| Compound | Symmetry | Method | Remark | ΔHf [eV per atom] |
|---|---|---|---|---|
| Sc-Hf-Au compound ScHfAu6 | No. 25 | r2SCAN meta-GGA | - | -0.60 |
| Ti-Ag-In compound Ti2AgIn | No. 123 | SevenNet-l3i5 (machine-learned potential) | - | -0.08 |
| V3Mn4Al | Pmmm | r2SCAN meta-GGA | - | -0.29 |
| Cu2MnSnOSe3 | No. 8 | HSE06 hybrid DFT | - | -0.65 |
| sodium bismuth molybdenum fluoride Na2BiMoF8 | No. 10 | r²SCAN+U | - | -2.78 |
| TaNi14Cu | P4/mmm | r2SCAN meta-GGA | - | -0.03 |
| samarium chromium oxide SmCrO4 | No. 141 | r2SCAN meta-GGA | - | -2.82 |
| SnPbCd2Br4I4 | No. 2 | SevenNet-l3i5 (machine-learned potential) | doubtful: it includes the strain energy of another functional's geometry | -0.81 |